Computed values

[r2SCAN] Ag3N5O6 [Cmc2_1]: highest polar LO phonon frequency = 2141 1/cm
[r2SCAN] Au5Pd6Cr [P2/m] (remark: metallic, and in good metals electrons carry most of the heat): Pugh's ductility index (B/G) = 4.36, speed of sound (longitudinal) = 3.86 km s⁻¹, shear wave velocity = 1.62 km s⁻¹, average sound velocity = 1.83 km s⁻¹, ΘD = 216 K, theoretical minimum κL = 0.62 W/m·K